When Co3AgCu2 intermetallic (Pm) is calculated with r²SCAN, the volume of the unit cell (6 atoms) is 73.31 Å³.
We ran r²SCAN+U+rVV10 on CoWO3(SeO4) (Pmn2_1) and found that its conventional cell volume is 511.6 Å³ and its number of formula units Z is 4.